Calculated properties

With DFT-r2SCAN, we obtain for Sc₄CoZn (space group F-43m, no. 216) an elastic stiffness constant C11 of 117 GPa, an elastic stiffness constant C12 of 53.7 GPa and an elastic stiffness constant C44 of 24.7 GPa.
Calculations on TiIrGa5 (space group P4/mmm) with DFT-r2SCAN yield an elastic stiffness constant C11 of 197 GPa, an elastic stiffness constant C12 of 61.9 GPa, an elastic stiffness constant C13 of 99.7 GPa, an elastic stiffness constant C33 of 196 GPa, an elastic stiffness constant C44 of 41.3 GPa and an elastic stiffness constant C66 of 25.3 GPa.
Calculations on Ca2Pd6As (space group C2/m) with DFT-r2SCAN yield an elastic stiffness constant C46 of -5.0 GPa.
With DFT-r2SCAN, we obtain for Ti₂NiAs (space group P2₁/m, no. 11) an elastic stiffness constant C44 of 114 GPa, an elastic stiffness constant C55 of 75.3 GPa, an elastic stiffness constant C66 of 98.0 GPa, an elastic stiffness constant C15 of -15.7 GPa, an elastic stiffness constant C25 of 4.7 GPa and an elastic stiffness constant C35 of -15.5 GPa.
Calculations on HoAuIn (space group P-62m, no. 189) with DFT-r2SCAN yield an elastic stiffness constant C11 of 161 GPa, an elastic stiffness constant C12 of 57.5 GPa, an elastic stiffness constant C13 of 85.4 GPa, an elastic stiffness constant C33 of 101 GPa and an elastic stiffness constant C44 of 65.1 GPa.
Calculations on MgNiZn (space group Imma) with DFT-r2SCAN yield an elastic stiffness constant C11 of 187 GPa, an elastic stiffness constant C12 of 47.9 GPa, an elastic stiffness constant C13 of 80.1 GPa, an elastic stiffness constant C22 of 198 GPa, an elastic stiffness constant C23 of 75.1 GPa and an elastic stiffness constant C33 of 175 GPa.
Calculations on Zn₄MnTe₄Se (space group I-4, no. 82) with r²SCAN+rVV10 and PBEsol+U yield an elastic stiffness constant C16 of 7.7 GPa.
With DFT-r2SCAN, we obtain for Cr₈Ru (space group I4/mmm, no. 139) an elastic stiffness constant C11 of 289 GPa, an elastic stiffness constant C12 of 53.4 GPa, an elastic stiffness constant C13 of 39.5 GPa, an elastic stiffness constant C33 of 318 GPa, an elastic stiffness constant C44 of 108 GPa and an elastic stiffness constant C66 of 115 GPa.